DFT (r2SCAN) predicts that ScSn2 in I41/amd has an intrinsic resistivity at 300 K of 31.0 micro-ohm cm.